Simulation summary

compound  space group  functional  result
InPa3N6  Ia-3  r2SCANh  calculated E_gap 1.22 eV
In3AlP4  P-43m  DFT (r2SCAN)  thermal expansion contribution to the band gap temperature coefficient at room temperature -0.07 meV/K; lattice expansion contribution to the zero-point renormalization of the band gap -29 meV; band gap shift at room temperature due to zero-point and thermal lattice expansion -36 meV